Calculated properties

| crystal | symmetry | system | functional | remark | result |
|---|---|---|---|---|---|
| rhombohedral Mg2FeNbO6 | R3 | - | r²SCAN+U | - | conduction-band effective mass 21.00 m₀ |
| 3R-LaCuO2 | - | F at the O position (FO), defect formation energy minimized over growth conditions | r²SCAN with HSE06 band edges | - | E_f(q = +1, EF = E_VBM) -0.05 eV; E_f(q = 0, EF = E_VBM) 2.71 eV; E_f(q = -1, EF = E_VBM) 5.47 eV |
| monoclinic Cs2AcPu3O12 | C2/m | - | r²SCAN+U | - | zz component of the Cs electric-field-gradient tensor in its principal axis system 7.52 ×10²¹ V/m²; quadrupole asymmetry parameter for cesium 0.63; magnitude of e²qQ/h at the Cs site 0.624 MHz; highest zero-field quadrupole resonance frequency of the Cs nuclei 0.128 MHz; zz component of the Ac electric-field-gradient tensor in its principal axis system -24.6 ×10²¹ V/m²; quadrupole asymmetry parameter for actinium 0.76 |
| GaAlS3 | P31c | - | r2SCAN meta-GGA | - | ρ_calc 3.07 g cm⁻³; decomposition energy ΔEd (compound minus competing phases) 19 meV per atom; crystal binding energy relative to isolated atoms 4.08 eV/atom |
| cubic Sc6Ag2CO | Fm-3m | - | r2SCAN meta-GGA | - | optical dielectric constant (real part, 633 nm) 4.9; imaginary part of the dielectric constant at a wavelength of 633 nm 13 |
| Bi2Te3-type indium(III) telluride | - | -2.4% [0001] uniaxial strain | HSE06+D3(BJ) | without LO-TO splitting | highest Γ-point phonon frequency 159 cm⁻¹ |
| ZnTe | F-43m | interstitial Zn | r²SCAN+rVV10 with HSE06 band edges | - | zero-phonon line energy E_ZPL for capture of a hole by the defect with charge 0 1.19 eV; Franck–Condon shift for hole capture at charge 0 0.17 eV; average phonon energy for hole capture in charge state 0 19 meV; lower limit on the Huang–Rhys factor for hole capture by a center of charge 0 8.6; classical energy barrier for hole capture by multiphonon emission at charge 0 1.60 eV; emission peak energy for radiative hole capture in charge state 0 1.03 eV |
| LaMgAg | P-62m | - | r2SCAN meta-GGA | - | net magnetization 0.00 μB/atom |
| tetragonal HfTi2Ni4Sb4 | I-42m | - | r2SCAN meta-GGA | - | modulus of rigidity (G) 69.0 GPa; Young's modulus (Y) 175 GPa; Poisson's ratio ν 0.27; ρ_calc 8.00 g cm⁻³; bulk modulus of elasticity 124 GPa; universal anisotropic index 0.01 |
| monoclinic Sb4(P2Se6)3 | P2_1/c | - | r²SCAN+rVV10 | - | in-plane me* 0.74 m₀; DOS effective mass md* of the conduction band 1.6 m₀; effective density of states at the conduction band edge at 300 K 5.1e+19 cm^-3; splitting between the lowest and second-lowest conduction bands 0.00 eV; effective mass (holes) 2.1 m₀; effective mass of holes within the layers 1.9 m₀ |
| tetragonal BeCdSi2P4 | I-4 | Al at the Si position (AlSi), site multiplicity 2, Wyckoff letter b, coordinates 0, 0, 0.5 | r²SCAN with HSE06 band edges | - | ε(0/-) − Ev 0.16 eV; Ec − ε(0/-) 1.90 eV |
| monoclinic HfNbNiGe2 | C2/m | - | r2SCAN meta-GGA | - | unscreened Drude plasma energy 2.53 eV; lowest unscreened intraband plasma energy over electric-field directions 2.25 eV; lowest bulk plasmon energy 19.05 eV; fraction of incident sunlight absorbed by an opaque specimen 48 %; T_lum (film thickness 10 nm) 22 %; width of the energy range where the principal components of Re ε differ in sign 0.00 eV |